DFT results

r²SCAN+rVV10 predicts that monoclinic ScSbSe3 [P21/m, no. 11] has a ⟨V_Bader⟩(Sc) of 11.0 Å3, a ⟨V_Bader⟩(Sb) of 22.4 Å3 and a ⟨V_Bader⟩(Se) of 32.7 Å3.
r2SCAN predicts that tetragonal Hf4N5 [I4/m, no. 87] has a Hf 5d contribution to N(EF) in states per eV per Hf atom of 0.27 and a N 2p contribution to N(EF) in states per eV per N atom of 0.066.